r²SCAN run on VAlGd3S7 [P63, no. 173], at 600 K finished: 3rd-order/2nd-order force ratio in percent for thermal displacements with classical statistics = 24, % of heat-carrying phonon scattering from 4ph processes = 9, wave-like tunneling share of κ_L in percent = 22
r²SCAN run on Sn5CoLa [P4/mmm, no. 123] finished: number of 5s electrons per tin atom in filled states = 1.5, centre of gravity of the occupied Sn 5s states with respect to the Fermi energy = -7.38 eV, number of 5p electrons per tin atom in filled states = 2.5, centre of gravity of the occupied Sn 5p states with respect to the Fermi energy = -3.33 eV